DFT results

Calculations on the Hf-Nb-Ru compound Hf5NbRu6 (space group No. 71) with HSE06 yield a density of electronic states g(E) within roughly 0.4 eV on either side of the Fermi level of 0.294 states/eV per atom. With vdW-DF3-opt1, we obtain for a neutral aluminum antisite on the molybdenum site in Ti-Mo-Al compound Ti3Mo2Al (space group No. 123) (24-site supercell) a density of electronic states g(E) within roughly 0.4 eV on either side of the Fermi level of 0.937 states/eV per atom. Calculations on MnPbSb2O8 (space group Cmmm) with r2SCAN+rVV10 yield a density of electronic states g(E) within roughly 0.4 eV on either side of the Fermi level of 0.146 states/eV per atom, a spin polarization ratio near the Fermi energy of 13.00 % and a highest spin moment of any atom of 3.410 μB. With HSE06, we obtain for W substituting for Ti in ScTi2Al4 (space group I4/mmm) (1 in 8) a density of electronic states g(E) within roughly 0.4 eV on either side of the Fermi level of 0.529 states/eV per atom. With HSE12s, we obtain for a neutral vacancy on the copper sublattice (site 2 of 4) in Ag-Cu-In compound AgCu8In3 (space group No. 8) (36-site supercell) a density of electronic states g(E) within roughly 0.4 eV on either side of the Fermi level of 0.314 states/eV per atom. With GAM, we obtain for the Y-Au-In compound Y2Au2In (space group No. 127) a density of electronic states g(E) within roughly 0.4 eV on either side of the Fermi level of 0.646 states/eV per atom. Calculations on the Li-Mg-Au compound LiMgAu2 (space group No. 65) with r2SCAN yield a density of electronic states g(E) within roughly 0.4 eV on either side of the Fermi level of 0.259 states/eV per atom and a max. Γ phonon freq. (computed cell) of 371.9 cm^-1. Calculations on the tungsten chromium platinum carbide WCr2PtC (space group No. 123) (-0.5% (001) biaxial strain) with LDA yield a density of electronic states g(E) within roughly 0.4 eV on either side of the Fermi level of 0.984 states/eV per atom and a highest spin moment of any atom of 0.875 μB. With r2SCAN, we obtain for IrIn2 (space group Fddd) (-3% biaxial strain in the (001) plane) a density of electronic states g(E) within roughly 0.4 eV on either side of the Fermi level of 0.470 states/eV per atom, a ΔE vs. the undeformed cell of 26.42 meV/atom and a mean in-plane stress σ_∥ (positive = tensile) of -7.426 GPa. Calculations on the lanthanum platinum arsenide LaPtAs (space group No. 194) with MS-PBEl yield a density of electronic states g(E) within roughly 0.4 eV on either side of the Fermi level of 0.348 states/eV per atom. Calculations on CN2Ti6Zr3 (space group No. 12) (+2.4% (001) biaxial strain) with HSE06 yield a density of electronic states g(E) within roughly 0.4 eV on either side of the Fermi level of 0.477 states/eV per atom, a ΔE vs. the undeformed cell of 16.41 meV/atom and a mean in-plane stress σ_∥ (positive = tensile) of 6.839 GPa. Calculations on CCrNZr (space group No. 160) with WC (remark: not the ground state) yield a density of electronic states g(E) within roughly 0.4 eV on either side of the Fermi level of 0.462 states/eV per atom, a spin polarization ratio near the Fermi energy of 55.19 % and a highest spin moment of any atom of 2.332 μB.